Simulation summary

hybrid DFT (HSE06) run on ZrSc8N6 [R-3] finished: formation energy = -1.68 eV atom⁻¹
DFT (r2SCAN) run on Ru3Hf2Y [P4/mmm] finished: electronic density of states at the Fermi level N(EF) = 0.29 per eV per atom
r2SCAN with HSE06 band edges run on alpha-PbO2-type SnO2 [Pbcn], interstitial O, in the growth that favours it most finished: formation energy at the VBM for charge state +3 = 1.74 eV, formation energy at the VBM for charge state +2 = 1.62 eV, formation energy at the VBM for charge state +1 = 2.60 eV, formation energy at the VBM for charge state 0 = 4.01 eV, formation energy at the VBM for charge state -1 = 7.51 eV, formation energy at the VBM for charge state -2 = 10.93 eV
Boltzmann equation in the hybrid HSE06, with Hg's mass set to 65.4 run on MgHgZn2S4 [I-42m], temperature: 300, mass of: Hg, mass: 65.4 finished: off-diagonal share of the phonon thermal conductivity at 300 K in an HSE06 BTE calculation with the mass of one atomic species changed = 2.00 %, Γ_4ph/Γ_total of heat-carrying modes (300 K, BTE, HSE06, modified mass for one element) = 18.0 %, median mean free path for heat conduction at 300 K from the phonon Boltzmann equation with HSE06 and a modified mass for one element = 155.8 nm, a-axis phonon thermal conductivity κph at T = 300 K from HSE06 Boltzmann transport with one element's mass artificially changed = 7.88 W/(m K), lattice thermal conductivity along the b axis at 300 K from the Boltzmann transport equation in HSE06 with the atomic mass of one element changed = 7.88 W/(m K), κ_lat,c (300 K, BTE, HSE06, mass substitution on one element) = 6.77 W/(m K)
MGGAC run on Zn5S4Te [P3m1], -3% strain applied along the [1-100] axis finished: calculated direct gap Eg,dir = 0.981 eV
r2SCAN+rVV10 run on LaSb3Se6 [P21/m] finished: average QTAIM atomic volume of La = 21.3 Å3, average QTAIM atomic volume of Sb = 24.5 Å3, average QTAIM atomic volume of Se = 32.1 Å3
DFT (r2SCAN) run on Er2SiO4S [Cmce] finished: volume per atom = 13.8 Å³ per atom
DFT (r2SCAN) run on Cu2Pt5 [C2/c] finished: Fermi-level DOS including spin-orbit effects = 0.90 per eV per atom, atomisation energy per atom including spin-orbit effects = 4.85 eV atom⁻¹
r2SCAN+U run on MnLiGe2O6 [C2/c] finished: principal component of the electric field gradient at the lithium site = 0.162 ×10²¹ V/m², Li quadrupolar asymmetry parameter ηQ = 0.96, absolute value of the nuclear quadrupole coupling constant of lithium = 0.157 MHz, maximum lithium nuclear quadrupole resonance (NQR) frequency = 0.090 MHz, principal component of the electric field gradient at the manganese site = 2.01 ×10²¹ V/m², Mn quadrupolar asymmetry parameter ηQ = 0.84
DFT (r2SCAN) run on Ga3AgAs2Se2 [P-4m2] finished: formation energy = -0.48 eV atom⁻¹
vdW-DF3-opt1 run on Ga2Ag2GeO6 [C2/m] finished: volume per atom = 12.6 Å³ per atom
DFT-PBEsol run on Ti4MoC4 [I4/m], (100) surface, 13.5 Å film finished: surface energy per unit area = 2.81 J/m²